DFT results

- CeO$_{2}$(111)/NaHoS$_{2}$(0001) junction: r²SCAN+rVV10 work of separation per unit area 0.60 J m⁻², shortest interatomic distance across the interface 2.63 Å, interfacial dipole 1.66 eV
- ordered Mg$_{0.25}$Zn$_{0.75}$GeAs$_{2}$ (P1), in the MgZn$_{3}$Si$_{4}$As$_{8}$ lattice: r²SCAN lowest Γ-point phonon frequency excluding acoustic modes (imaginary reported as negative) 51.54 cm⁻¹
- Cs3YAc2O6 (C2/m): r²SCAN density-of-states mass of conduction electrons 1.0 mₑ, conduction band effective density of states N$_{c}$ at room temperature 2.7e+19 cm^-3, gap to the next-higher conduction band 0.99 eV, valence-band hole effective mass 2.9 mₑ, hole density-of-states effective mass 9.6 mₑ, effective density of states for holes at room temperature 7.5e+20 cm^-3
- Dy(10$\bar{1}$0) contact to SmSI(0001): r²SCAN+rVV10 with HSE06 band edges (remark: this method failed a lab check: a barrier's change between two metals on one substrate; 4f levels left out) Schottky barrier Φ$_{n}$ 0.30 eV, Schottky barrier Φ$_{p}$ 2.87 eV
- Be$_{2}$Mg$_{3}$SiON$_{4}$ (P3m1): r²SCAN enthalpy of formation -1.47 eV atom⁻¹
- yttrium zinc germanide (Y$_{3}$Zn$_{2}$Ge$_{4}$) (C2/m): r²SCAN enthalpy of formation -0.68 eV atom⁻¹
- TaNb6W (P4/mmm): r²SCAN unscreened Drude plasma energy 8.13 eV, energy of the lowest plasmon mode 11.36 eV, localized surface plasmon resonance quality factor −ε$_{1}$/ε$_{2}$ at 633 nm 0.06, fraction of incident sunlight absorbed by an opaque specimen 32 %, daylight transmission at 10 nm thickness 22 %, hyperbolic bandwidth 0.00 eV
- Sn(SeO4)2 (P-3): HSEsol enthalpy of formation -0.86 eV atom⁻¹
- potassium silver zinc chloride (K$_{2}$AgZnCl$_{5}$) (Cmc2$_{1}$): r²SCAN+rVV10 K 3p PDOS per atom integrated over occupied states 6.0, centre of gravity of the occupied K 3p states with respect to the top of the valence band -12.27 eV, Ag 4d PDOS per atom integrated over occupied states 9.9, centre of gravity of the occupied Ag 4d states with respect to the top of the valence band -1.61 eV, Zn 3d PDOS per atom integrated over occupied states 10, centre of gravity of the occupied Zn 3d states with respect to the top of the valence band -6.53 eV
- Mn(H2PO2)2 (R-3): r²SCAN enthalpy of formation -1.29 eV atom⁻¹
- AlScTeO$_{6}$ (10$\bar{1}$1) (P321): r²SCAN (remark: may be polar) γ$_{surf}$ 1.39 J m⁻²
- ordered ZrGe$_{0.5}$Si$_{0.5}$ (P2$_{1}$/m): r²SCAN avg. Im ε$_{inter}$ for λ from 800 to 2500 nm 40
- Nb$_{4}$CAs$_{2}$ (Pbam): r²SCAN C$_{11}$ 327 GPa, C$_{12}$ 188 GPa, C$_{13}$ 134 GPa, C$_{22}$ 258 GPa, C$_{23}$ 93.9 GPa, C$_{33}$ 274 GPa
- NiSiSb (P2$_{1}$/c): r²SCAN volume per atom 17.1 Å³ per atom
- P4/nmm BiOF(001) on F-43m InP(100): r²SCAN+rVV10 with HSE06 band edges ΔE$_{v}$ (film relative to the substrate) -3.06 eV, ΔE$_{c}$ (film relative to the substrate) -0.240 eV
- calcium palladium gold germanide (CaPdAuGe$_{2}$) (I$\bar{4}$m2): r²SCAN G 27.0 GPa, Young's modulus 73.7 GPa, Poisson's ratio ν 0.37, theoretical density 8.30 g/cm3, inverse volume compressibility 90.7 GPa, A^U 1.0
- corundum-type cobalt(III) oxide: r²SCAN+U G 172 GPa, Young's modulus 428 GPa, Poisson's ratio ν 0.24, theoretical density 6.49 g/cm3, inverse volume compressibility 276 GPa, A^U 0.26; vs experimental value: Co2O3 (hexagonal): density 5.18 g/cm³
- Ta-Nb-W-Ag compound TaNbWAg$_{3}$ (Pm): HSE12 density of states within about 0.2 eV of the Fermi energy 0.622 states/eV per atom
- YRhGa5 (P4/mmm): r²SCAN real permittivity ε′ at 633 nm 1.2, imaginary part of the dielectric function at 633 nm 25
- Cr-Co-Al compound CrCoAl$_{5}$ (P4/mmm): r²SCAN with spin–orbit coupling MAE density -0.099 MJ/m³, magnetocrystalline anisotropy (MCA) -0.064 meV per magnetic atom, magnetic polarization J (spin only) 0.38 T
- Ta3MoW2C3 (P3m1): HSE density of states within about 0.2 eV of the Fermi energy 0.254 states/eV per atom
- lanthanum mercury osmium oxide (La$_{2}$HgOsO$_{8}$) (C2/m): r²SCAN E_above_hull 24 meV atom⁻¹, energy of cohesion 5.33 eV atom⁻¹, theoretical density 7.35 g/cm3, SOC-corrected formation energy -2.069 eV atom⁻¹
- NaCP (Cc): HSE volume per atom 24.0 Å³ per atom
- Rh-Ni compound Rh$_{4}$Ni (I4/m): HSE computed energy gap 0.00 eV
- Zn-Al compound ZnAl$_{6}$ (Cmcm): r²SCAN volume per atom 16.4 Å³ per atom
- NbV2C (Cmcm): r²SCAN volume per atom 11.8 Å³ per atom
- La3RhS2 (I4/mmm): HSE computed energy gap 0.00 eV
- Mg-Fe-Ir-Ga compound MgFeIr$_{4}$Ga$_{2}$ (P4/mmm): r²SCAN with spin–orbit coupling MAE density -2.53 MJ/m³, magnetocrystalline anisotropy (MCA) -1.7 meV per magnetic atom, magnetic polarization J (spin only) 0.46 T
- interface between V$_{3}$Pd and N-terminated diamond(110): r²SCAN interfacial energy σ 4.50 J m⁻²
- Mg-Zr-Zn compound MgZr$_{5}$Zn$_{6}$ (Immm): r²SCAN real permittivity ε′ at 633 nm 1.9, imaginary part of the dielectric function at 633 nm 24
- SrMg$_{3}$P$_{4}$O$_{14}$ (P2$_{1}$/c), at T = 600 K: r²SCAN cubic force at classical thermal amplitudes (% of harmonic) 18, 100 × τ$_{4ph}$⁻¹/τ$_{total}$⁻¹ for heat-carrying modes 10, percentage contribution of tunneling to thermal conductivity 33
- ZrFe5Si3 (P63/m): r²SCAN theoretical density 6.44 g/cm3, energy relative to competing phases 69 meV atom⁻¹, energy of cohesion 5.12 eV atom⁻¹, DOS at the Fermi level 0.53 per eV per atom